Calculated properties

r²SCANh gives Zn3HfTi2N6 (No. 157) a net moment of 0.00 μB/formula unit. r²SCAN+U+rVV10 predicts that CuMnBr6 (No. 2) has a net moment of 0.00 μB/formula unit. r²SCAN+U+rVV10 gives Ca2ScTaO6 (P21/c) a net moment of 0.00 μB/formula unit. r2SCAN gives Rb2PdSb2 (No. 63) a net moment of 0.00 μB/formula unit.